Simulation summary

crystal	space group	theory	result
In2TeSe	P-6m2	r2SCAN+rVV10	one-dimensional rms displacement of In atoms at 298 K 0.131 Å; one-dimensional rms displacement of Te atoms at 298 K 0.129 Å; one-dimensional rms displacement of Se atoms at 298 K 0.122 Å
MgInAlSe4	I-4	r2SCAN+rVV10	one-dimensional rms displacement of Mg atoms at 298 K 0.125 Å; one-dimensional rms displacement of In atoms at 298 K 0.115 Å; one-dimensional rms displacement of Al atoms at 298 K 0.114 Å; one-dimensional rms displacement of Se atoms at 298 K 0.117 Å
Ni2In3	P-3m1	r2SCAN	one-dimensional rms displacement of Ni atoms at 298 K 0.088 Å; one-dimensional rms displacement of In atoms at 298 K 0.086 Å
α-PbO2-type manganese(II) fluoride	-	r2SCAN+U	one-dimensional rms displacement of Mn atoms at 298 K 0.095 Å; one-dimensional rms displacement of F atoms at 298 K 0.120 Å
yttrium tetraboride	P4/mbm	r2SCAN	one-dimensional rms displacement of Y atoms at 298 K 0.062 Å; one-dimensional rms displacement of B atoms at 298 K 0.062 Å
CsCl-type LaTl	Pm-3m	r2SCAN	one-dimensional rms displacement of La atoms at 298 K 0.138 Å; one-dimensional rms displacement of Tl atoms at 298 K 0.157 Å
Hf2ZrC3	P-3m1	r2SCAN	one-dimensional rms displacement of Hf atoms at 298 K 0.047 Å; one-dimensional rms displacement of Zr atoms at 298 K 0.048 Å; one-dimensional rms displacement of C atoms at 298 K 0.059 Å
DySCl	P2_1/c	r2SCAN	one-dimensional rms displacement of Dy atoms at 298 K 0.085 Å; one-dimensional rms displacement of S atoms at 298 K 0.091 Å; one-dimensional rms displacement of Cl atoms at 298 K 0.128 Å
MgIn2(BO3)2	P-1	r2SCAN	one-dimensional rms displacement of Mg atoms at 298 K 0.087 Å; one-dimensional rms displacement of In atoms at 298 K 0.089 Å; one-dimensional rms displacement of B atoms at 298 K 0.083 Å; one-dimensional rms displacement of O atoms at 298 K 0.094 Å
Y3InO6	R-3	r2SCAN	one-dimensional rms displacement of Y atoms at 298 K 0.064 Å; one-dimensional rms displacement of In atoms at 298 K 0.064 Å; one-dimensional rms displacement of O atoms at 298 K 0.077 Å
Ta4CoP	P4/mcc	r2SCAN	one-dimensional rms displacement of Ta atoms at 298 K 0.057 Å; one-dimensional rms displacement of Co atoms at 298 K 0.056 Å; one-dimensional rms displacement of P atoms at 298 K 0.061 Å
Li2Ba2US5	C2/m	r2SCAN	one-dimensional rms displacement of Li atoms at 298 K 0.130 Å; one-dimensional rms displacement of Ba atoms at 298 K 0.108 Å; one-dimensional rms displacement of U atoms at 298 K 0.084 Å; one-dimensional rms displacement of S atoms at 298 K 0.102 Å